We ran PBEsol on CaAu2Al (space group P63/mmc) and found that its unit cell volume is 160.8 Å³ and its number of atoms in the cell is 8.
We ran HSE06 on CN2Nb3 (space group Amm2, orthorhombic) and found that its unit cell volume (12 atoms) is 138.1 Å³.
We ran PET-OMAD-S (machine-learned potential) on As4BGaIn2 (space group Pmm2, orthorhombic) and found that its unit cell volume is 181.4 Å³ and its number of formula units Z is 1.
When HfNiSi3 (space group Cmmm) is calculated with r2SCAN, the volume of the conventional unit cell (20 atoms) is 293.8 Å³.